Computed values

Task: estimate the HSE06+D3(BJ) result for CuNi2Te2S4 in Cm.
Answer: unit cell volume 295.7 Å³ and number of formula units Z 2

Q: What does DFT-PBEsol give for ZnEu2H6 in P-3m1?
A: The cell volume is 91.16 Å³ and the number of formula units Z is 1.

Q: What does TPSS give for AlB2-type manganese diboride (remark: not the ground state)?
A: The cell volume V (Z = 1) is 22.27 Å³.

Task: estimate the DFT-PBEsol result for zinc-blende SnSi.
Answer: conventional cell volume 215.7 Å³ and number of formula units Z 4